With HSE06, we obtain for InNa$_3$S$_6$Sc$_2$ [C2/m] a calculated lowest direct bandgap of 3.07 eV and a calculated E$_g$ (with SOC) of 2.72 eV.
Calculations on the (111) surface of LiTa3Os4 [P4/mmm] with r²SCAN yield a specific surface energy of 3.26 J/m^2.
With rSCAN, we obtain for ordered CdSe$_{0.5}$S$_{0.25}$Te$_{0.25}$ [Cmmm] (remark: doubtful: it includes the strain energy of another functional's geometry) a formation enthalpy of -0.56 eV atom⁻¹.
Calculations on C$_5$H$_3$Cl$_2$HgI$_2$As [C2/c] with MACE-MPA-0+D3(BJ) (machine-learned potential) yield a formation enthalpy of -0.11 eV atom⁻¹.
Calculations on GeS$_7$Sb$_4$ [P2$_1$/m] with HSE06 + SOC yield an intrinsic thermopower along the most conductive direction at 900 K of -608 uV/K and a 900 K undoped thermopower along the axis of second-highest σ of 80 uV/K.
With HSE06, we obtain for rorisite (CaFCl) [P4/nmm] (+2.4% biaxial strain in the (001) plane) a calculated lowest direct band-gap energy E$_{dir}$ of 7.281 eV.
With r2SCAN + SOC, we obtain for n-type conduction in Mg$_4$N$_{12}$OP$_6$ [I$\bar{4}$3m] a thermopower at 900 K for a doping level of 1e+18 cm⁻³ of -580 uV/K, a thermopower at 900 K for a doping level of 1e+19 cm⁻³ of -383 uV/K, a thermopower at 900 K for a doping level of 1e+20 cm⁻³ of -196 uV/K and a thermopower at 900 K for a doping level of 1e+21 cm⁻³ of -57 uV/K.
With r²SCAN, we obtain for Ba$_3$BiO$_9$Pd$_2$ [C2/c] a N(E$_F$) of 0.28 per eV per atom.
Calculations on AlIn$_2$Rh$_3$ [P2/m] with r²SCAN yield a magnetic moment of 0.00 μB/atom.
Calculations on FrCdCl3 [Pm-3m] with r2SCAN+rVV10 yield an electron DOS mass m$_{de}$ of 0.27 mₑ, an electron effective density of states (Nc) at 300 K of 3.6e+18 cm^-3, a ΔE to next CB of 3.85 eV, a m$_h$ of 0.89 mₑ, a m*$_{DOS}$,h of 4.9 mₑ and a N$_V$ (300 K) of 2.7e+20 cm^-3.
Calculations on a Cu$_3$Sn(001)/SrGeTeO$_6$(11$\bar{2}$0) Schottky contact with r2SCAN+rVV10 with HSE06 band edges (remark: this method failed a lab check: a barrier's change between two metals on one substrate) yield a Schottky barrier to the conduction band of 1.61 eV and a Schottky barrier to the valence band of 3.63 eV.
Calculations on Bi$_5$In$_2$O$_{12}$ [C2/m] with r²SCAN yield a mean Bader charge on bismuth atoms of 2.12 e, a mean Bader charge on indium atoms of 1.95 e and a mean Bader charge on oxygen atoms of -1.21 e.